Simulation summary

With r2SCAN and r2SCAN+rVV10, we obtain for trigonal cesium tellurite in No. 150 a maximum polar-mode LO frequency ωLO of 768 cm⁻¹.
With r2SCAN and r2SCAN+rVV10, we obtain for monoclinic SnPtF6 in No. 12 a maximum polar-mode LO frequency ωLO of 699 cm⁻¹.
Calculations on ZnIn2TeS3 in P1 with r2SCAN and r2SCAN+rVV10 yield a maximum polar-mode LO frequency ωLO of 340 cm⁻¹.
Calculations on rhombohedral VTl3F6 in No. 166 with r2SCAN+U and HSE06 yield a maximum polar-mode LO frequency ωLO of 552 cm⁻¹.
Calculations on monoclinic BeCdSe2 in No. 8 with r2SCAN yield a maximum polar-mode LO frequency ωLO of 516 cm⁻¹.
Calculations on Bi2In4S9 in P-3c1 with r2SCAN yield a maximum polar-mode LO frequency ωLO of 313 cm⁻¹.
With r2SCAN, we obtain for Li4Al3Ge3O12Br in P-43n a maximum polar-mode LO frequency ωLO of 908 cm⁻¹.
Calculations on 2H-tin disulfide in No. 164 with r2SCAN and r2SCAN+rVV10 yield a maximum polar-mode LO frequency ωLO of 359 cm⁻¹.